{"formula": "Ga2Pd3NiLa2(10-11) slab", "sg": "P3m1", "case": "terminated by a half-occupied layer of Ga, with La beneath", "xc": "DFT-r2SCAN", "electron work function [eV]": 3.09}
{"formula": "WN (tungsten mononitride)", "sg": "Cm", "case": "(20-1) surface plane, W-terminated, with W and N beneath", "xc": "DFT-r2SCAN", "electron work function [eV]": 4.92, "measured": "WN (phase not stated): work function 5 eV (capacitor top electrode material)"}
{"formula": "1H-CaAlSi", "sg": "P-6m2", "case": "(0001) surface, ending in AlSi over Ca", "xc": "DFT-r2SCAN", "electron work function [eV]": 4.56}
{"formula": "Ni3Co4Ru(110) slab", "sg": "Pmm2", "case": "4.1-Å-thick slab", "xc": "DFT-PBEsol", "electron work function [eV]": 5.14}
{"formula": "L12 Rh3V(111) slab", "case": "4.3-Å-thick slab", "xc": "DFT-HSE06", "electron work function [eV]": 4.91}
{"formula": "Bi2Sb2S3(0001) slab", "sg": "R-3m", "xc": "r2SCAN+D4", "electron work function [eV]": 5.04}
{"formula": "SnPt2Sr2(010) slab", "sg": "C2/c", "case": "8.9-Å-thick slab", "xc": "DFT-HSE06", "electron work function [eV]": 3.16}
{"formula": "Rh6Sn5Bi", "sg": "P-6", "case": "(0001) surface", "xc": "DFT-r2SCAN", "electron work function [eV]": 4.37}
{"formula": "Ga2Zn2Au5", "case": "(001)-oriented film, ~10 Å thick, indexed on the ordered crystal's axes", "xc": "DFT-r2SCAN", "electron work function [eV]": 4.37}
{"formula": "MoNb2Hf(210) slab", "sg": "F-43m", "xc": "DFT-r2SCAN", "electron work function [eV]": 3.86}
{"formula": "CsCl-type GdAl", "sg": "Pm-3m", "case": "(110) surface", "xc": "DFT-r2SCAN", "electron work function [eV]": 3.60}
{"formula": "Nb3TiB4(010) slab", "sg": "Pmm2", "case": "Nb2B2-terminated, with TiNbB2 beneath", "xc": "DFT-r2SCAN", "electron work function [eV]": 3.95}
{"formula": "Zr6N5(010) slab", "sg": "C2/m", "xc": "DFT-r2SCAN", "electron work function [eV]": 2.62}
{"formula": "Ir8Mn(411) slab", "sg": "I4/mmm", "xc": "DFT-r2SCAN", "electron work function [eV]": 5.22}
{"formula": "Sc7AsS5(001) slab", "sg": "Cmcm", "case": "S-terminated, with Sc and S beneath", "xc": "DFT-r2SCAN", "electron work function [eV]": 4.21}
{"formula": "Au2BaO4(001) slab", "sg": "I41/a", "case": "terminated by a half-occupied layer of O, with Ba beneath", "xc": "DFT-r2SCAN", "electron work function [eV]": 5.25}